Simulation summary

| Compound | Space group | Case | Functional | Result | experimental value |
|---|---|---|---|---|---|
| tetragonal Fe2ReO6 | #136 | - | PET-OMat, harmonic (on a structure that the potential relaxed and DFT didn't) | upper edge divided by lower edge of the lowest-frequency gap in the phonon spectrum computed with a machine-learning force field (1 without a gap) 1.09; vibrational zero-point energy calculated with a machine learning force field 62.1 meV per atom; vibrational contribution to the entropy at T = 298 K (ML potential) 177.3 J/(mol K); MLIP harmonic C_V(298 K) 177.3 J/(mol K) | - |
| hexagonal Cs2SiIF5 | #174 | - | a learned potential, harmonic, on a structure that the potential relaxed and DFT didn't | upper edge divided by lower edge of the lowest-frequency gap in the phonon spectrum computed with a machine-learning force field (1 without a gap) 1.48; vibrational zero-point energy calculated with a machine learning force field 51.1 meV per atom; vibrational contribution to the entropy at T = 298 K (ML potential) 324.9 J/(mol K) | - |
| orthorhombic titanium monoboride (TiB) | #63 | - | PET-MAD, harmonic, on a structure that the potential relaxed and DFT didn't | upper edge divided by lower edge of the lowest-frequency gap in the phonon spectrum computed with a machine-learning force field (1 without a gap) 1.42; vibrational zero-point energy calculated with a machine learning force field 75.3 meV per atom; vibrational contribution to the entropy at T = 298 K (ML potential) 29.2 J/(mol K) | TiB (Pnma): standard entropy 30 J/(mol K) (298 K) |
| orthorhombic YNi2Pt3 | #74 | element: Y | a learned potential, harmonic, on a structure that the potential relaxed and DFT didn't | upper edge divided by lower edge of the lowest-frequency gap in the phonon spectrum computed with a machine-learning force field (1 without a gap) 1.14; vibrational zero-point energy calculated with a machine learning force field 27.6 meV per atom; vibrational contribution to the entropy at T = 298 K (ML potential) 225.0 J/(mol K); average vibrational frequency of Y from a machine-learning potential 107 cm-1; rms displacement of Y along one axis at 298 K from a machine-learned potential 0.096 Å | - |
| monoclinic TaO2(ClO2) | #4 | - | a learned potential, harmonic, on a structure that the potential relaxed and DFT didn't | upper edge divided by lower edge of the lowest-frequency gap in the phonon spectrum computed with a machine-learning force field (1 without a gap) 1.11; vibrational zero-point energy calculated with a machine learning force field 68.7 meV per atom; vibrational contribution to the entropy at T = 298 K (ML potential) 129.0 J/(mol K) | - |
| orthorhombic lanthanum rhodate (LaRhO3) | #62 | - | a learned potential, harmonic, on a structure that the potential relaxed and DFT didn't | upper edge divided by lower edge of the lowest-frequency gap in the phonon spectrum computed with a machine-learning force field (1 without a gap) 1.03; vibrational zero-point energy calculated with a machine learning force field 63.1 meV per atom; vibrational contribution to the entropy at T = 298 K (ML potential) 101.5 J/(mol K) | - |
| ZrCl3 | Pnma | - | PET-OMat, harmonic (on a structure that the potential relaxed and DFT didn't) | upper edge divided by lower edge of the lowest-frequency gap in the phonon spectrum computed with a machine-learning force field (1 without a gap) 1.52; vibrational zero-point energy calculated with a machine learning force field 29.3 meV per atom; vibrational contribution to the entropy at T = 298 K (ML potential) 160.8 J/(mol K); MLIP harmonic C_V(298 K) 93.6 J/(mol K) | ZrCl3 (phase not stated): standard entropy 34.8 cal/(mol K) (298 K), heat capacity 96.2 J/(mol K) (298 K) |
| rhombohedral LiBaCa3C6N3 | #160 | - | PET-MAD, harmonic (on a structure that the potential relaxed and DFT didn't) | upper edge divided by lower edge of the lowest-frequency gap in the phonon spectrum computed with a machine-learning force field (1 without a gap) 1.44; vibrational zero-point energy calculated with a machine learning force field 88.1 meV per atom; vibrational contribution to the entropy at T = 298 K (ML potential) 277 J/(mol K); MLIP harmonic C_V(298 K) 251 J/(mol K) | - |
| triclinic TlGe2SbSe6 | #1 | element: Tl | a learned potential, harmonic, on a structure that the potential relaxed and DFT didn't | upper edge divided by lower edge of the lowest-frequency gap in the phonon spectrum computed with a machine-learning force field (1 without a gap) 1.3; vibrational zero-point energy calculated with a machine learning force field 25.6 meV per atom; vibrational contribution to the entropy at T = 298 K (ML potential) 428 J/(mol K); average vibrational frequency of Tl from a machine-learning potential 34 cm-1 | - |
| orthorhombic LaIrH2 | #63 | element: H | PET-MAD, harmonic (on a structure that the potential relaxed and DFT didn't) | upper edge divided by lower edge of the lowest-frequency gap in the phonon spectrum computed with a machine-learning force field (1 without a gap) 4.58; vibrational zero-point energy calculated with a machine learning force field 116.0 meV per atom; vibrational contribution to the entropy at T = 298 K (ML potential) 93.6 J/(mol K); MLIP harmonic C_V(298 K) 58.4 J/(mol K); average vibrational frequency of H from a machine-learning potential 1146 cm-1; rms displacement of H along one axis at 298 K from a machine-learned potential 0.149 Å | - |
| monoclinic Ta3As2O10F | #5 | - | a learned potential, harmonic, on a structure that the potential relaxed and DFT didn't | upper edge divided by lower edge of the lowest-frequency gap in the phonon spectrum computed with a machine-learning force field (1 without a gap) 1; vibrational zero-point energy calculated with a machine learning force field 71.2 meV per atom; vibrational contribution to the entropy at T = 298 K (ML potential) 309 J/(mol K) | - |
| hexagonal LaHf4Zn8 | #191 | element: La | a learned potential, harmonic, on a structure that the potential relaxed and DFT didn't | upper edge divided by lower edge of the lowest-frequency gap in the phonon spectrum computed with a machine-learning force field (1 without a gap) 1; vibrational zero-point energy calculated with a machine learning force field 22.9 meV per atom; vibrational contribution to the entropy at T = 298 K (ML potential) 520 J/(mol K); average vibrational frequency of La from a machine-learning potential 108 cm-1; rms displacement of La along one axis at 298 K from a machine-learned potential 0.090 Å | - |
| monoclinic zinc phosphate (Zn3(PO4)2) | #14 | element: Zn | a learned potential, harmonic, on a structure that the potential relaxed and DFT didn't | upper edge divided by lower edge of the lowest-frequency gap in the phonon spectrum computed with a machine-learning force field (1 without a gap) 1.04; vibrational zero-point energy calculated with a machine learning force field 86.6 meV per atom; vibrational contribution to the entropy at T = 298 K (ML potential) 226 J/(mol K); average vibrational frequency of Zn from a machine-learning potential 175 cm-1; rms displacement of Zn along one axis at 298 K from a machine-learned potential 0.087 Å | Zn3(PO4)2 (phase not stated): standard entropy 237 J/(mol K) (298 K) |
| hexagonal KTi4As5 | #187 | - | PET-MAD, harmonic, on a structure that the potential relaxed and DFT didn't | upper edge divided by lower edge of the lowest-frequency gap in the phonon spectrum computed with a machine-learning force field (1 without a gap) 1; vibrational zero-point energy calculated with a machine learning force field 33.4 meV per atom; vibrational contribution to the entropy at T = 298 K (ML potential) 310 J/(mol K) | - |
| tetragonal CsNaSe | #129 | element: Cs | PET-MAD, harmonic (on a structure that the potential relaxed and DFT didn't) | upper edge divided by lower edge of the lowest-frequency gap in the phonon spectrum computed with a machine-learning force field (1 without a gap) 1.06; vibrational zero-point energy calculated with a machine learning force field 19.2 meV per atom; vibrational contribution to the entropy at T = 298 K (ML potential) 138.9 J/(mol K); MLIP harmonic C_V(298 K) 72.9 J/(mol K); average vibrational frequency of Cs from a machine-learning potential 54 cm-1; rms displacement of Cs along one axis at 298 K from a machine-learned potential 0.159 Å | - |
| tetragonal calcium cyanamide (CaCN2) | #140 | - | a learned potential, harmonic, on a structure that the potential relaxed and DFT didn't | upper edge divided by lower edge of the lowest-frequency gap in the phonon spectrum computed with a machine-learning force field (1 without a gap) 1.57; vibrational zero-point energy calculated with a machine learning force field 102.4 meV per atom; vibrational contribution to the entropy at T = 298 K (ML potential) 69.2 J/(mol K) | CaCN2 (F5_1, R-3m): standard entropy 81.6 J/(mol K) (298 K) |
| rhombohedral NaTlS2O6 | #160 | - | a learned potential, harmonic, on a structure that the potential relaxed and DFT didn't | upper edge divided by lower edge of the lowest-frequency gap in the phonon spectrum computed with a machine-learning force field (1 without a gap) 1.27; vibrational zero-point energy calculated with a machine learning force field 82.3 meV per atom; vibrational contribution to the entropy at T = 298 K (ML potential) 250 J/(mol K) | - |
| cubic Mo3Ir | #223 | - | PET-OMAD, harmonic (on a structure that the potential relaxed and DFT didn't) | upper edge divided by lower edge of the lowest-frequency gap in the phonon spectrum computed with a machine-learning force field (1 without a gap) 1; vibrational zero-point energy calculated with a machine learning force field 28.1 meV per atom; vibrational contribution to the entropy at T = 298 K (ML potential) 142.4 J/(mol K); MLIP harmonic C_V(298 K) 94.8 J/(mol K) | - |
| RbNaCu2O4 | Cmmm | - | a learned potential, harmonic, on a structure that the potential relaxed and DFT didn't | upper edge divided by lower edge of the lowest-frequency gap in the phonon spectrum computed with a machine-learning force field (1 without a gap) 1.34; vibrational zero-point energy calculated with a machine learning force field 60.9 meV per atom; vibrational contribution to the entropy at T = 298 K (ML potential) 198.4 J/(mol K) | - |
| tetragonal LiCu2TaSe4 | #121 | element: Li | PET-MAD, harmonic (on a structure that the potential relaxed and DFT didn't) | upper edge divided by lower edge of the lowest-frequency gap in the phonon spectrum computed with a machine-learning force field (1 without a gap) 1.43; vibrational zero-point energy calculated with a machine learning force field 30.9 meV per atom; vibrational contribution to the entropy at T = 298 K (ML potential) 291.2 J/(mol K); MLIP harmonic C_V(298 K) 186.4 J/(mol K); average vibrational frequency of Li from a machine-learning potential 323 cm-1; rms displacement of Li along one axis at 298 K from a machine-learned potential 0.192 Å | - |
| tetragonal Pt4CuGaGe | #123 | - | a learned potential, harmonic, on a structure that the potential relaxed and DFT didn't | upper edge divided by lower edge of the lowest-frequency gap in the phonon spectrum computed with a machine-learning force field (1 without a gap) 1.04; vibrational zero-point energy calculated with a machine learning force field 26.9 meV per atom; vibrational contribution to the entropy at T = 298 K (ML potential) 259.7 J/(mol K) | - |
| rhombohedral chromia (Cr2O3) | #148 | - | PET-OMat, harmonic (on a structure that the potential relaxed and DFT didn't) | upper edge divided by lower edge of the lowest-frequency gap in the phonon spectrum computed with a machine-learning force field (1 without a gap) 1.01; vibrational zero-point energy calculated with a machine learning force field 73.0 meV per atom; vibrational contribution to the entropy at T = 298 K (ML potential) 75.5 J/(mol K); MLIP harmonic C_V(298 K) 92.0 J/(mol K) | Cr2O3 (R-3c): heat capacity 118.8 J/(mol K); Cr2O3 (escolaite, R-3c): standard entropy 81.1 J/(mol K) (298.15 K) |
| triclinic Sc2ZrO5 | #2 | - | a learned potential, harmonic, on a structure that the potential relaxed and DFT didn't | upper edge divided by lower edge of the lowest-frequency gap in the phonon spectrum computed with a machine-learning force field (1 without a gap) 1; vibrational zero-point energy calculated with a machine learning force field 71.7 meV per atom; vibrational contribution to the entropy at T = 298 K (ML potential) 128.8 J/(mol K) | - |
| monoclinic CaLu2Ag2S5 | #12 | - | a learned potential, harmonic, on a structure that the potential relaxed and DFT didn't | upper edge divided by lower edge of the lowest-frequency gap in the phonon spectrum computed with a machine-learning force field (1 without a gap) 1; vibrational zero-point energy calculated with a machine learning force field 30.8 meV per atom; vibrational contribution to the entropy at T = 298 K (ML potential) 372 J/(mol K) | - |
| orthorhombic lithium tetrafluoroborate (LiBF4) | #33 | - | a learned potential, harmonic, on a structure that the potential relaxed and DFT didn't | upper edge divided by lower edge of the lowest-frequency gap in the phonon spectrum computed with a machine-learning force field (1 without a gap) 1.14; vibrational zero-point energy calculated with a machine learning force field 84.9 meV per atom; vibrational contribution to the entropy at T = 298 K (ML potential) 115.2 J/(mol K) | - |
| cubic Pt6Cu2B | #225 | - | PET-MAD, harmonic (on a structure that the potential relaxed and DFT didn't) | upper edge divided by lower edge of the lowest-frequency gap in the phonon spectrum computed with a machine-learning force field (1 without a gap) 2.66; vibrational zero-point energy calculated with a machine learning force field 31.1 meV per atom; vibrational contribution to the entropy at T = 298 K (ML potential) 358.2 J/(mol K); MLIP harmonic C_V(298 K) 206.1 J/(mol K) | - |
| orthorhombic ordered YSn0.75Si0.25 | #38 | - | PET-OMAD, harmonic, on a structure that the potential relaxed and DFT didn't | upper edge divided by lower edge of the lowest-frequency gap in the phonon spectrum computed with a machine-learning force field (1 without a gap) 1.22; vibrational zero-point energy calculated with a machine learning force field 26.2 meV per atom; vibrational contribution to the entropy at T = 298 K (ML potential) 74.6 J/(mol K) | - |
| tetragonal CsKTe | #129 | element: Cs | PET-MAD, harmonic (on a structure that the potential relaxed and DFT didn't) | upper edge divided by lower edge of the lowest-frequency gap in the phonon spectrum computed with a machine-learning force field (1 without a gap) 1; vibrational zero-point energy calculated with a machine learning force field 13.7 meV per atom; vibrational contribution to the entropy at T = 298 K (ML potential) 162.6 J/(mol K); MLIP harmonic C_V(298 K) 73.8 J/(mol K); average vibrational frequency of Cs from a machine-learning potential 46 cm-1; rms displacement of Cs along one axis at 298 K from a machine-learned potential 0.193 Å | - |
| triclinic LiCa4B3O9 | #1 | - | a learned potential, harmonic, on a structure that the potential relaxed and DFT didn't | upper edge divided by lower edge of the lowest-frequency gap in the phonon spectrum computed with a machine-learning force field (1 without a gap) 1.2; vibrational zero-point energy calculated with a machine learning force field 89.9 meV per atom; vibrational contribution to the entropy at T = 298 K (ML potential) 280 J/(mol K) | - |
| monoclinic BaBiTeS2 | #5 | - | a learned potential, harmonic, on a structure that the potential relaxed and DFT didn't | upper edge divided by lower edge of the lowest-frequency gap in the phonon spectrum computed with a machine-learning force field (1 without a gap) 1.05; vibrational zero-point energy calculated with a machine learning force field 24.6 meV per atom; vibrational contribution to the entropy at T = 298 K (ML potential) 210.0 J/(mol K) | - |
| KPt2Te2 | R-3m | element: Te | a learned potential, harmonic, on a structure that the potential relaxed and DFT didn't | upper edge divided by lower edge of the lowest-frequency gap in the phonon spectrum computed with a machine-learning force field (1 without a gap) 1; vibrational zero-point energy calculated with a machine learning force field 23.1 meV per atom; vibrational contribution to the entropy at T = 298 K (ML potential) 201.5 J/(mol K); average vibrational frequency of Te from a machine-learning potential 129 cm-1; rms displacement of Te along one axis at 298 K from a machine-learned potential 0.092 Å | - |